First-principles data

Zr₆Sb₂N in C2/m; r2SCAN; unscreened Drude plasma frequency ħω_p 2.84 eV; lowest bare plasma energy over all polarisations 1.97 eV; lowest bulk plasmon energy 17.27 eV; solar-weighted absorptance of an optically thick sample 46 %; light transmittance τv of a 10 nm layer 24 %; hyperbolic bandwidth 0.00 eV
Y₂Rh₃Ir₂B₄ (yttrium rhodium iridium boride) in Fmmm; r2SCAN; unscreened Drude plasma frequency ħω_p 3.01 eV; lowest bare plasma energy over all polarisations 2.37 eV; lowest bulk plasmon energy 14.07 eV; solar-weighted absorptance of an optically thick sample 48 %; light transmittance τv of a 10 nm layer 24 %; hyperbolic bandwidth 0.00 eV
SrAgSb₂ (strontium silver antimonide) in P4/nmm; r2SCAN+rVV10; unscreened Drude plasma frequency ħω_p 4.12 eV; lowest bare plasma energy over all polarisations 2.45 eV; lowest bulk plasmon energy 2.48 eV; optical transparency window width ΔE above the plasmon 0.00 eV; localized surface plasmon resonance quality factor −ε1/ε2 at 633 nm 1.4; solar-weighted absorptance of an optically thick sample 39 %
Pr₃Al₄Si₆ (praseodymium aluminum silicide) in P3̄m1; r2SCAN; unscreened Drude plasma frequency ħω_p 3.65 eV; lowest bare plasma energy over all polarisations 1.33 eV; lowest bulk plasmon energy 14.92 eV; solar-weighted absorptance of an optically thick sample 47 %; light transmittance τv of a 10 nm layer 24 %; hyperbolic bandwidth 0.16 eV
Hf6CuZn5 in Immm; r2SCAN; unscreened Drude plasma frequency ħω_p 3.13 eV; lowest bare plasma energy over all polarisations 2.95 eV; lowest bulk plasmon energy 15.10 eV; solar-weighted absorptance of an optically thick sample 45 %; light transmittance τv of a 10 nm layer 20 %; hyperbolic bandwidth 0.00 eV
Zr₄InC₃ (zirconium indium carbide) in P6₃/mmc; r2SCAN; unscreened Drude plasma frequency ħω_p 3.09 eV; lowest bare plasma energy over all polarisations 1.64 eV; lowest bulk plasmon energy 15.85 eV; solar-weighted absorptance of an optically thick sample 49 %; light transmittance τv of a 10 nm layer 26 %; hyperbolic bandwidth 0.00 eV
Ca-Al compound CaAl₅ in P6/mmm; r2SCAN; unscreened Drude plasma frequency ħω_p 6.71 eV; lowest bare plasma energy over all polarisations 6.23 eV; lowest bulk plasmon energy 13.70 eV; localized surface plasmon resonance quality factor −ε1/ε2 at 633 nm 0.61; solar-weighted absorptance of an optically thick sample 24 %; light transmittance τv of a 10 nm layer 14 %
Y₂Ni₃Ge₄ (yttrium nickel germanide) in Cmce; r2SCAN; unscreened Drude plasma frequency ħω_p 3.20 eV; lowest bare plasma energy over all polarisations 3.12 eV; lowest bulk plasmon energy 16.83 eV; localized surface plasmon resonance quality factor −ε1/ε2 at 633 nm 0.15; solar-weighted absorptance of an optically thick sample 43 %; light transmittance τv of a 10 nm layer 28 %
Sr-Pt-Zn compound Sr₄Pt₃Zn in Pmm2; r2SCAN; unscreened Drude plasma frequency ħω_p 3.26 eV; lowest bare plasma energy over all polarisations 1.90 eV; lowest bulk plasmon energy 7.09 eV; solar-weighted absorptance of an optically thick sample 52 %; light transmittance τv of a 10 nm layer 34 %; hyperbolic bandwidth 0.00 eV
Ba-Ir-Zn compound Ba₃IrZn in P2₁/m; r2SCAN+rVV10; unscreened Drude plasma frequency ħω_p 2.01 eV; lowest bare plasma energy over all polarisations 1.81 eV; lowest bulk plasmon energy 6.92 eV; solar-weighted absorptance of an optically thick sample 51 %; light transmittance τv of a 10 nm layer 36 %; hyperbolic bandwidth 0.00 eV
Mg-Cu-Ag-Al compound MgCuAgAl in F4̄3m; r2SCAN; unscreened Drude plasma frequency ħω_p 7.64 eV; lowest bulk plasmon energy 13.85 eV; solar-weighted absorptance of an optically thick sample 30 %; light transmittance τv of a 10 nm layer 12 %; mean imaginary dielectric constant ε₂ due to interband transitions at wavelengths of 800 to 2500 nm 8.8
Ti₃Cu₄Si₂ (titanium copper silicide) in P6̄2m; r2SCAN; unscreened Drude plasma frequency ħω_p 1.99 eV; lowest bare plasma energy over all polarisations 1.91 eV; lowest bulk plasmon energy 16.69 eV; localized surface plasmon resonance quality factor −ε1/ε2 at 633 nm 0.02; solar-weighted absorptance of an optically thick sample 44 %; light transmittance τv of a 10 nm layer 21 %